Simulation summary

Crystal  Space group  Theory  Result
Ag2 Ba1 Mg2  I4/mmm, #139  PET-MAD-S 1.6 (machine-learned potential)  unit cell volume 264.1 Å³; number of formula units Z 2
HfNbCN  I41md  optB88-vdW  volume of the conventional unit cell (16 atoms) 185.5 Å³
VO(SeO3)  P21/c  HSE06  unit-cell volume (Z = 4) 323.8 Å³
ZrTiRh6  P63/mmc  r2SCAN  unit-cell volume 233.6 Å³; number of formula units Z 2